Formula & Symmetry & System & Theory & Remark & E(+/0) - E_VBM [eV] & E_CBM - E(+/0) [eV] & measured \\
\hline
α-Ga2O3 & #167 & Sn on the Ga site (SnGa) & r2SCAN with HSE06 band edges & further charges may be stable & 4.60 & 0.02 & Ga2O3 (β, C2/m): defect level below the conduction band 10 meV, or 0.01 eV (for Sn, donor, activation energy) \\